First-principles data

gamma-TiCu
functional: GGA-PBEsol
unit cell volume: 55.21 Å³
number of atoms in the cell: 4
volume per atom: 13.80 Å³

orthorhombic Cr$_2$FeNi in Pmmm
functional: r²SCAN
volume of the conventional unit cell (4 atoms): 49.64 Å³
volume per atom: 12.41 Å³

Cs3ScF6 in Fm-3m
functional: HSE
unit cell volume (Z = 4): 913.4 Å³

Sr2Ca2Sb2Se in I4/mmm
functional: MACE-MPA-0 (machine-learned potential)
unit-cell volume: 491.8 Å³
number of atoms in the cell: 14

A15 niobium-three-tin in Pm$\bar{3}$n
functional: WC
unit-cell volume: 145.6 Å³
number of atoms in the cell: 8
volume per atom: 18.20 Å³

B33 NiTi in Cmcm
functional: HSEsol
volume of the unit cell (Z = 4): 104.5 Å³
volume per atom: 13.06 Å³

Zn2SSe in P3m1
functional: PBE+U
conventional cell volume: 85.82 Å³
number of formula units Z: 1

trigonal Ga$_4$P$_2$AsSb in P3m1
functional: HSE
unit cell volume: 184.3 Å³
number of atoms in the cell: 8